{"formula": "VMnRu₂", "sg": "No. 225", "case": "double counting: fixed, bands: r2scan, kelvin: 600", "xc": "r2SCAN+DMFT at 600 K with a fixed double counting, paramagnetic", "paramagnetic DMFT band gap [eV]": 0.0, "long-time local moment from DMFT [Bohr magnetons]": 3.38, "DMFT local moment μ_loc (instantaneous) [Bohr magnetons]": 3.6}
{"formula": "SrP₇", "sg": "No. 14", "xc": "r²SCAN", "highest polar LO phonon frequency [1/cm]": 478}